Computed values

r²SCAN+rVV10 gives amorphous Si0.551C0.449:H (11 at.% H, density 2.428 g/cm³) (remark: a learned potential made the glass) a system pressure of -7.4 GPa.

r²SCAN+rVV10 predicts that amorphous Si-C-H-O (19 at.% C, 16 at.% H and 7 at.% O, balance Si, density 2.457 g/cm³) (remark: a learned potential made the glass) has a system pressure of -0.4 GPa.

r²SCAN+rVV10 predicts that amorphous SiC1.917N1.25 (density 2.791 g/cm³) (remark: a learned potential made the glass) has a system pressure of 2.1 GPa.

r²SCAN+rVV10 predicts that amorphous SiN0.235 (density 2.513 g/cm³) (remark: a learned potential made the glass) has a system pressure of 0.7 GPa.

r²SCAN+rVV10 predicts that amorphous B-C (49 at.% C, balance B, density 1.772 g/cm³) (remark: a learned potential made the glass) has a system pressure of -3.5 GPa.